Simulation summary

## Sr2PbGe3Sb3As [Cm]
r2SCAN results
average distance d_avg from Ge to the 6 nearest atoms: 3.082 Å
average distance d_avg from Pb to the 6 nearest atoms: 3.111 Å